When rhombohedral W₃VCrN₅ (tungsten vanadium chromium nitride) (R3m, no. 160) is calculated with GGA-PBEsol (remark: not the ground state), the unit cell volume (hexagonal axes) is 282.5 Å³ and the number of formula units Z is 3.